First-principles data

HSE06 gives ErZnAsO (space group R-3m) (cell parameters taken from LaZnAsO) (remark: doubtful: the run may have ended in a false, metastable or unconverged electronic or spin state) a calculated band gap of 0.00 eV. r2SCAN+rVV10 gives CaTe2F10 (space group C2/c) a hole density of states mass of 6.1 m_e, an effective density of valence states at 300 K of 3.8e+20 per cm³ and a distance to the next valence band of 0.00 eV. PET-OMat-S+D3(BJ) (machine-learned potential) gives Sc3AlN4 (scandium aluminum nitride) (space group Amm2) a highest zone-centre vibration of the computed cell of 703.6 cm⁻¹. HSE06 predicts that a (110) slab of BaAg2Sb2 (barium silver antimonide) (space group P4/nmm) (d_slab = 4.8 Å) (remark: doubtful: it includes the strain energy of another functional's geometry) has a surface energy of 0.57 J/m². r2SCAN shifted to the HSE06 gap gives NaWO2(PO4) (space group P21/c) an onset of direct absorption at 1 per μm of 5.26 eV, a calculated onset above band gap of 0.14 eV, an onset of direct absorption at 10 per μm of 5.67 eV, a direct absorption at 589 nm of 0.00 per μm and an efficiency of an ideal solar cell 0.5 μm thick by direct absorption of 0.0 %. r2SCAN+rVV10 predicts that TlAg3TiSe4 (thallium silver titanium selenide) (space group P-43m) has a band centre from the valence band top (filled shells, Ti 3d) of -2.32 eV, an electrons per atom (filled shells, Se 4p) of 4.7 and a band centre from the valence band top (filled shells, Se 4p) of -2.80 eV. r2SCAN+rVV10 predicts that CuMg2AlTe4 (copper magnesium aluminum telluride) (space group I-42m) has an energy of formation of -0.69 eV per atom. r2SCAN gives Y8SiSe4S3 (space group R-3m) an interband ε2 (0.5 eV) of 43, an interband ε2 (0.75 eV) of 12, an interband ε2 (1 eV) of 17, an interband ε2 (1.25 eV) of 11, an interband ε2 (1.5 eV) of 6.4 and an interband ε2 (2 eV) of 3.5. r2SCAN+rVV10 predicts that SrGaAlTe4 (strontium gallium aluminum telluride) (space group P4/nbm) has a field gradient Vzz (Sr) of 1.67 ×10²¹ V/m², a field gradient's asymmetry (Sr) of 0.00, a quadrupole coupling size (Sr) of 12.3 MHz, a highest NQR line (Sr) of 2.06 MHz, a field gradient Vzz (Ga) of -0.51 ×10²¹ V/m² and a field gradient's asymmetry (Ga) of 0.00. LDA gives CrFe2Si3 (chromium iron silicide) (space group Cmmm) (remark: doubtful: it relaxed to a cell whose proportions differ from the given one's by over 8%) a transverse speed of sound in a polycrystal of 4.332 km/s and an elastic Debye temperature of 619.4 K. r2SCAN gives VPd4Al intermetallic (space group P4/mmm) a shear modulus of 64.4 GPa, a Young's modulus of 171 GPa, a Poisson ratio of 0.33, a density of 9.62 g/cm³, a hydrostatic bulk modulus of 169 GPa and a universal anisotropy index of 0.76. r2SCAN gives ErPt4In (space group F-43m) a plasma frequency of 3.79 eV, a rms Fermi velocity of 4.09 ×10⁵ m/s and a resistivity times mean free path of 14.5 ×10⁻¹⁶ Ω m².